Calculations on tetragonal BaGa$_{2}$Te$_{4}$ in P4/nbm with r²SCAN+rVV10 yield a unit cell volume of 485.7 Å³ and a number of atoms in the cell of 14.
Calculations on monoclinic TiWGe$_{2}$Si$_{2}$ in C2 with MACE-MPA-0 (machine-learned potential) yield a unit cell volume (Z = 2) of 175.1 Å³.
With DFT-LDA, we obtain for cubic ScMg$_{3}$ in Pm$\bar{3}$m a cell volume (4 atoms) of 86.11 Å³.
Calculations on rhombohedral TaBS in R$\bar{3}$m with r²SCAN+rVV10 yield a unit-cell volume (hexagonal axes) of 251.8 Å³, a number of formula units Z of 6 and a volume per atom of 13.99 Å³.
Calculations on cubic LiAg$_{2}$ in Fd$\bar{3}$m with vdW-DF-cx yield a unit cell volume (Z = 8) of 454.2 Å³.
With DFT-LDA, we obtain for orthorhombic Ge$_{2}$BiGa$_{3}$Se$_{8}$ in C222 a unit cell volume (Z = 2) of 643.7 Å³ and a volume per atom of 22.99 Å³.
With GGA-PBE, we obtain for VCo2Si in Fm-3m a cell volume of 183.6 Å³ and a number of atoms in the cell of 16.
Calculations on tetragonal V$_{3}$Cr$_{2}$Al in P4/mmm with HSE yield a cell volume V (6 atoms) of 76.05 Å³.
Calculations on KCo2P2 in I4/mmm with r²SCAN yield a cell volume (Z = 2) of 175.1 Å³.
With r²SCAN, we obtain for triclinic Pt$_{6}$AgAu$_{3}$Cu$_{4}$ in P1 a volume of the conventional unit cell (14 atoms) of 208.3 Å³.
With PET-OMat-S (machine-learned potential), we obtain for InAlSbBi in R3m a volume of the unit cell (hexagonal axes) of 420.3 Å³ and a number of atoms in the cell of 12.
With SCAN, we obtain for sillimanite (Al$_{2}$SiO$_{5}$) a conventional cell volume of 329.9 Å³ and a number of formula units Z of 4.
Calculations on orthorhombic LaAuCu$_{2}$ in Amm2 with BLYP yield a unit cell volume of 327.2 Å³ and a number of atoms in the cell of 16.
With r²SCAN, we obtain for Mo3Al8 in C2/m a volume of the unit cell (22 atoms) of 328.1 Å³.
Calculations on HoCdRhO4 in Imma with r²SCAN yield a unit cell volume of 376.0 Å³ and a number of atoms in the cell of 28.
Calculations on cubic chromium(III) fluoride in Im$\bar{3}$ with r²SCAN+U yield a volume of the unit cell of 821.8 Å³ and a number of atoms in the cell of 48.